DFT results

Formula & Space group & Case & Theory & Remark & Result \\
\hline
CuPTe3 & Cmc21 & - & DFT (PBEsol) & - & density of electronic states g(E) within roughly 0.2 eV on either side of the Fermi level 0.183 states/eV per atom \\
Sc$_8$NiCu$_2$ intermetallic & C2/m & - & r2SCAN meta-GGA & - & resistivity–mean free path product along the worst axis 67.6 ×10⁻¹⁶ Ω m²; degree of transport spin polarisation 37 % \\
La3Ir0.125Nb0.875O7 & Cmcm & random alloy & r2SCAN meta-GGA & - & ΔE$_f$ -3.49 eV atom⁻¹ \\
stannite copper cadmium germanium selenide & - & F$_{Se}$, in the growth that favours it most & r²SCAN with HSE06 band edges & further charges may be stable & ΔH$_f$ (E$_F$ = E$_{VBM}$ + E$_g$/2) 1.21 eV \\
BaV$_3$O$_8$ (barium vanadium oxide) & P-1 & (102) slab, terminated by half a plane of O over O, from the bulk band edges & HSE06 hybrid DFT & - & surface ionisation energy 7.41 eV \\
Mg6InGa2 & Immm & - & r2SCAN meta-GGA & - & DOS at the Fermi level 0.35 per eV per atom \\
Ga$_3$In$_3$Sb$_2$As$_2$P$_2$ & Cm & - & DFT (PBEsol) & - & speed of sound (longitudinal, polycrystalline) 4.320 km/s; polycrystalline transverse sound velocity 2.406 km/s; Debye characteristic temperature from elastic data 268.5 K \\
CaIrZnIn intermetallic & C2/m & - & r2SCAN meta-GGA & - & resistivity–mean free path product along the worst axis 35.1 ×10⁻¹⁶ Ω m² \\
NdPd2Ge & No. 62 & - & r2SCAN meta-GGA & - & number of 4p electrons per germanium atom in filled states 3.0; germanium 4p band centre (filled states only, Fermi level at zero) -3.32 eV \\
Li$_4$NiCuGa$_2$ intermetallic & P-4m2 & - & r2SCAN meta-GGA & - & ΔE$_f$ -0.26 eV atom⁻¹ \\
Ra2CoReO6 & No. 225 & - & r²SCAN+U & - & E$_{hull}$ 31 meV/atom; density ρ 9.49 g/cm^3; ΔH$_f$ (incl. SOC) -2.327 eV atom⁻¹ \\
BeCdSn$_2$P$_4$ (beryllium cadmium tin phosphide) & I-4 & - & r²SCAN shifted to the HSE06 gap & - & computed absorption onset relative to the band gap 0.08 eV; photon energy hν at the 10 per micron onset of direct absorption 2.46 eV; absorption coefficient at 589 nm from direct transitions 4.3 per μm; η$_{max}$ of an ideal 0.5 μm thick solar cell (direct transitions only) 27.3 % \\
GeBO$_2$ & C2 & - & r2SCAN meta-GGA & - & net spin moment 0.00 μB per atom \\
SrCo$_3$P$_2$ (strontium cobalt phosphide) & C2/m & - & r2SCAN meta-GGA & - & intraband plasma frequency 2.38 eV; square root of the mean-square Fermi velocity 3.07 ×10⁵ m/s; electrical resistivity times electron MFP 28.6 ×10⁻¹⁶ Ω m²; plasma frequency along the direction where it is lowest 1.65 eV; plasma frequency along the direction where it is highest 3.16 eV; resistivity–mean free path product along the best axis 18.0 ×10⁻¹⁶ Ω m² \\
beta-gallium nitride & - & Ga$_{N}$ & HSE06 hybrid DFT & further charges may be stable & (-/0) thermodynamic transition level above the valence band edge 2.79 eV \\
PtTiS$_4$ (platinum titanium sulfide) & C2/m & - & r²SCAN+rVV10 & - & E$_{hull}$ 81 meV/atom; cohesive energy E$_c$ 4.79 eV atom⁻¹; density ρ 5.29 g/cm^3; ΔH$_f$ (incl. SOC) -0.901 eV atom⁻¹ \\
ZnSr$_2$SbAs & Cmc2$_1$ & - & r²SCAN+rVV10 & - & B$_0$ 44 GPa \\
C5H5N3O & P21/c & - & r²SCAN+rVV10 shifted to the HSE06 gap & - & n (λ = 589 nm, E at 22° to a) 1.58; n (E ∥ b, λ = 589 nm) 1.86; n at 589 nm along the indicatrix axis 34° from the crystallographic c axis 1.91 \\
LaPd$_3$S$_4$ (lanthanum palladium sulfide) & Pm-3n & - & DFT-LDA & - & μ$_s$ (repulsion due to spin fluctuations) 0.11 \\
Ir$_3$La$_8$PTe$_4$ & R-3m & - & r²SCAN+rVV10 & - & principal component of the electric field gradient at the phosphorus site 0.83 ×10²¹ V/m²; quadrupole asymmetry parameter for phosphorus 0.00 \\
Ba2Cu2ZrS5 & C2/m & holes & HSE06 + SOC & - & thermopower at 300 K for a doping level of 1e+18 cm⁻³ 470 μV K⁻¹; thermopower at 300 K for a doping level of 1e+19 cm⁻³ 280 μV K⁻¹; thermopower at 300 K for a doping level of 1e+20 cm⁻³ 141 μV K⁻¹; thermopower at 300 K for a doping level of 1e+21 cm⁻³ 58 μV K⁻¹ \\
Cd$_2$Cs$_2$SSe$_2$ & C2/m & -2% biaxial strain in the (100) plane & evGW@r²SCAN & - & computed band gap 3.02 eV \\
MoPd$_3$Pt$_3$ intermetallic & P6$_3$/m & - & r2SCAN meta-GGA & - & unscreened plasma energy of the conduction electrons 2.51 eV; lowest unscreened intraband plasma energy over electric-field directions 2.32 eV; plasmonic figure of merit −ε′/ε″ at 633 nm 0.38; solar absorptivity of the opaque material 30 %; visible light transmittance of a 10 nm film 13 %; spectral width of the indefinite-permittivity range 0.00 eV \\
Hf3TiCN3 & P4mm & - & DFT (PBEsol) & without LO-TO splitting & highest phonon wavenumber at q = 0 (without LO–TO splitting) 625 cm^-1 \\